DFT (r2SCAN) gives SrRh2Zn9 in I41/amd a bare plasma frequency ω_pl of 3.61 eV, a Fermi-surface rms average of v_F of 4.39 ×10⁵ m/s, a ρ_0λ product of 18.4 ×10⁻¹⁶ Ω m², a lowest Drude plasma frequency of 3.54 eV, a largest principal value of ω_p of 3.74 eV and a ρλ product along the best axis of 17.8 ×10⁻¹⁶ Ω m². r2SCAN+rVV10 gives SrCuMnTe3 in P21/m a bare plasma frequency ω_pl of 1.81 eV, a Fermi-surface rms average of v_F of 2.44 ×10⁵ m/s, a ρ_0λ product of 40.0 ×10⁻¹⁶ Ω m², a lowest Drude plasma frequency of 1.21 eV, a largest principal value of ω_p of 2.39 eV and a ρλ product along the best axis of 26.3 ×10⁻¹⁶ Ω m². DFT (r2SCAN) predicts that YCu2 in P6/mmm has a bare plasma frequency ω_pl of 5.53 eV, a Fermi-surface rms average of v_F of 6.48 ×10⁵ m/s, a ρ_0λ product of 11.0 ×10⁻¹⁶ Ω m², a lowest Drude plasma frequency of 4.51 eV, a largest principal value of ω_p of 5.97 eV and a ρλ product along the best axis of 9.79 ×10⁻¹⁶ Ω m². DFT (r2SCAN) predicts that GaAg6Mg2 in #136 has a bare plasma frequency ω_pl of 6.24 eV, a Fermi-surface rms average of v_F of 10.2 ×10⁵ m/s, a ρ_0λ product of 13.8 ×10⁻¹⁶ Ω m², a lowest Drude plasma frequency of 5.82 eV, a largest principal value of ω_p of 7.01 eV and a ρλ product along the best axis of 10.8 ×10⁻¹⁶ Ω m². DFT (r2SCAN) gives YNiPtGa in P63mc a bare plasma frequency ω_pl of 4.75 eV, a Fermi-surface rms average of v_F of 5.05 ×10⁵ m/s, a ρ_0λ product of 12.2 ×10⁻¹⁶ Ω m², a lowest Drude plasma frequency of 4.13 eV, a largest principal value of ω_p of 5.04 eV and a ρλ product along the best axis of 11.2 ×10⁻¹⁶ Ω m². DFT (r2SCAN) predicts that Pt9NiFe2 in #123 has a bare plasma frequency ω_pl of 5.37 eV, a Fermi-surface rms average of v_F of 4.69 ×10⁵ m/s, a ρ_0λ product of 9.35 ×10⁻¹⁶ Ω m², a lowest Drude plasma frequency of 5.07 eV, a largest principal value of ω_p of 5.51 eV and a ρλ product along the best axis of 8.62 ×10⁻¹⁶ Ω m². DFT (r2SCAN) gives Sn3GaBa3 in #12 a bare plasma frequency ω_pl of 1.23 eV, a Fermi-surface rms average of v_F of 2.52 ×10⁵ m/s, a ρ_0λ product of 91.5 ×10⁻¹⁶ Ω m², a lowest Drude plasma frequency of 0.71 eV, a largest principal value of ω_p of 1.67 eV and a ρλ product along the best axis of 58.1 ×10⁻¹⁶ Ω m². DFT (r2SCAN) predicts that ScNiBaS3 in #63 has a bare plasma frequency ω_pl of 1.21 eV, a Fermi-surface rms average of v_F of 2.36 ×10⁵ m/s, a ρ_0λ product of 83.4 ×10⁻¹⁶ Ω m², a lowest Drude plasma frequency of 0.09 eV, a largest principal value of ω_p of 2.08 eV and a ρλ product along the best axis of 28.4 ×10⁻¹⁶ Ω m². DFT (r2SCAN) predicts that SmRh3B in Pm-3m has a bare plasma frequency ω_pl of 3.65 eV, a Fermi-surface rms average of v_F of 3.65 ×10⁵ m/s, a ρ_0λ product of 15.8 ×10⁻¹⁶ Ω m² and a transport spin polarisation of -32 %. DFT (r2SCAN) gives SnAg2Sb in #12 a bare plasma frequency ω_pl of 5.82 eV, a Fermi-surface rms average of v_F of 9.87 ×10⁵ m/s, a ρ_0λ product of 15.1 ×10⁻¹⁶ Ω m², a lowest Drude plasma frequency of 4.69 eV, a largest principal value of ω_p of 7.04 eV and a ρλ product along the best axis of 10.6 ×10⁻¹⁶ Ω m². DFT (r2SCAN) predicts that Cu2MnTi3S8 in R-3m has a bare plasma frequency ω_pl of 1.83 eV, a Fermi-surface rms average of v_F of 2.85 ×10⁵ m/s, a ρ_0λ product of 43.7 ×10⁻¹⁶ Ω m², a lowest Drude plasma frequency of 1.73 eV, a largest principal value of ω_p of 2.01 eV and a ρλ product along the best axis of 37.7 ×10⁻¹⁶ Ω m². DFT (r2SCAN) predicts that AuTi3C in #63 has a bare plasma frequency ω_pl of 2.98 eV, a Fermi-surface rms average of v_F of 2.75 ×10⁵ m/s, a ρ_0λ product of 15.9 ×10⁻¹⁶ Ω m², a lowest Drude plasma frequency of 1.72 eV, a largest principal value of ω_p of 3.57 eV and a ρλ product along the best axis of 11.8 ×10⁻¹⁶ Ω m². DFT (r2SCAN) predicts that Ga6Zn5Mg in #10 has a bare plasma frequency ω_pl of 9.78 eV, a Fermi-surface rms average of v_F of 13.7 ×10⁵ m/s, a ρ_0λ product of 7.46 ×10⁻¹⁶ Ω m², a lowest Drude plasma frequency of 9.25 eV, a largest principal value of ω_p of 10.28 eV and a ρλ product along the best axis of 6.83 ×10⁻¹⁶ Ω m². DFT (r2SCAN) predicts that RhTa8 in #139 has a bare plasma frequency ω_pl of 5.07 eV, a Fermi-surface rms average of v_F of 4.61 ×10⁵ m/s, a ρ_0λ product of 9.70 ×10⁻¹⁶ Ω m², a lowest Drude plasma frequency of 4.15 eV, a largest principal value of ω_p of 6.53 eV and a ρλ product along the best axis of 5.71 ×10⁻¹⁶ Ω m². DFT (r2SCAN) predicts that W2La3N6 in #139 has a bare plasma frequency ω_pl of 3.36 eV, a Fermi-surface rms average of v_F of 4.15 ×10⁵ m/s, a ρ_0λ product of 20.7 ×10⁻¹⁶ Ω m², a lowest Drude plasma frequency of 1.18 eV, a largest principal value of ω_p of 4.03 eV and a ρλ product along the best axis of 14.8 ×10⁻¹⁶ Ω m². r2SCAN+rVV10 predicts that YbCd2Sb2 in P-3m1 has a bare plasma frequency ω_pl of 1.24 eV, a Fermi-surface rms average of v_F of 3.27 ×10⁵ m/s, a ρ_0λ product of 122 ×10⁻¹⁶ Ω m², a lowest Drude plasma frequency of 0.86 eV, a largest principal value of ω_p of 1.39 eV and a ρλ product along the best axis of 106 ×10⁻¹⁶ Ω m². DFT (r2SCAN) predicts that Nb2Ru3Pt3 in Pmmm has a bare plasma frequency ω_pl of 4.98 eV, a Fermi-surface rms average of v_F of 5.77 ×10⁵ m/s, a ρ_0λ product of 12.1 ×10⁻¹⁶ Ω m², a lowest Drude plasma frequency of 4.06 eV, a largest principal value of ω_p of 5.64 eV and a ρλ product along the best axis of 9.65 ×10⁻¹⁶ Ω m². DFT (r2SCAN) gives GaZnNi in #38 a bare plasma frequency ω_pl of 6.29 eV, a Fermi-surface rms average of v_F of 7.60 ×10⁵ m/s, a ρ_0λ product of 10.4 ×10⁻¹⁶ Ω m², a lowest Drude plasma frequency of 5.26 eV, a largest principal value of ω_p of 6.82 eV and a ρλ product along the best axis of 9.32 ×10⁻¹⁶ Ω m². DFT (r2SCAN) gives GaPt4Pu2Si3 in #115 a bare plasma frequency ω_pl of 2.93 eV, a Fermi-surface rms average of v_F of 2.81 ×10⁵ m/s, a ρ_0λ product of 19.6 ×10⁻¹⁶ Ω m², a lowest Drude plasma frequency of 1.69 eV, a largest principal value of ω_p of 3.39 eV and a ρλ product along the best axis of 15.5 ×10⁻¹⁶ Ω m². DFT (r2SCAN) predicts that NiCo3Y2Ge4 in #115 has a bare plasma frequency ω_pl of 3.83 eV, a Fermi-surface rms average of v_F of 3.74 ×10⁵ m/s, a ρ_0λ product of 13.2 ×10⁻¹⁶ Ω m², a lowest Drude plasma frequency of 2.62 eV, a largest principal value of ω_p of 4.31 eV and a ρλ product along the best axis of 10.9 ×10⁻¹⁶ Ω m². DFT (r2SCAN) predicts that Al2MgBaSi in #44 has a bare plasma frequency ω_pl of 2.48 eV, a Fermi-surface rms average of v_F of 4.88 ×10⁵ m/s, a ρ_0λ product of 42.6 ×10⁻¹⁶ Ω m², a lowest Drude plasma frequency of 1.89 eV, a largest principal value of ω_p of 3.13 eV and a ρλ product along the best axis of 29.1 ×10⁻¹⁶ Ω m². DFT (r2SCAN) predicts that Al7NiY2 in #109 has a bare plasma frequency ω_pl of 3.24 eV, a Fermi-surface rms average of v_F of 5.67 ×10⁵ m/s, a ρ_0λ product of 29.9 ×10⁻¹⁶ Ω m², a lowest Drude plasma frequency of 2.70 eV, a largest principal value of ω_p of 3.47 eV and a ρλ product along the best axis of 27.6 ×10⁻¹⁶ Ω m². r2SCAN+rVV10 gives TaSe3 (tantalum triselenide) in #11 a bare plasma frequency ω_pl of 1.07 eV, a Fermi-surface rms average of v_F of 2.42 ×10⁵ m/s, a ρ_0λ product of 116 ×10⁻¹⁶ Ω m², a lowest Drude plasma frequency of 0.65 eV, a largest principal value of ω_p of 1.56 eV and a ρλ product along the best axis of 63.6 ×10⁻¹⁶ Ω m². DFT (r2SCAN) gives CuZrVS4 in Imma a bare plasma frequency ω_pl of 1.14 eV, a Fermi-surface rms average of v_F of 1.84 ×10⁵ m/s, a ρ_0λ product of 79.0 ×10⁻¹⁶ Ω m², a lowest Drude plasma frequency of 1.00 eV, a largest principal value of ω_p of 1.24 eV and a ρλ product along the best axis of 63.9 ×10⁻¹⁶ Ω m².